At the GGA-PBE level, GeO4Sn [Cmmm] (+1.6% uniaxial strain along [100], other dimensions held) shows a computed bandgap energy of 0.45 eV.
At the PBE+D3(BJ) level, an ultrathin sheet of HfSeTe [P3m1] (4 layers) shows a cleaving energy of 0.48 J m⁻².
According to HSE, BaCdHSb [P4/nmm] has a computed smallest valence-to-conduction band separation at the same k-point of 0.37 eV.
At the r2SCAN+U level, Li2MnTeO6 [R3] shows an atomic volume of 10.3 Å³ per atom.